DFT results

Formula	Symmetry	Method	Remark	Highest phonon wavenumber at q = 0 (without LO–TO splitting) [1/cm]
orthorhombic Cu4Ag3Al	Pmm2	PET-OMat-S (machine-learned potential)	without LO-TO splitting	243
trigonal HfRh2Ba3O9	P-3m1	r²SCAN	without LO-TO splitting	776
hexagonal Zr6Ge2Al	P-62m	GGA-PBEsol	without LO-TO splitting	391
orthorhombic Zr4Ta3Hf	Cmmm	MACE-MPA-0 (machine-learned potential)	without LO-TO splitting	146